- Sn₂MnF₁₁ in C2, monoclinic: r²SCAN+U Curie temperature 11 K, mean field temperature 19 K, Curie Weiss temperature 19 K, magnon bandwidth 5.0 meV, spin wave stiffness 8.1 meV Å², exchange stiffness 0.07 pJ/m
- RuSb₂O₆ in P4₂/mnm, tetragonal: r2SCAN Curie temperature 14 K, mean field temperature 18 K, Curie Weiss temperature 18 K, magnon bandwidth 76 meV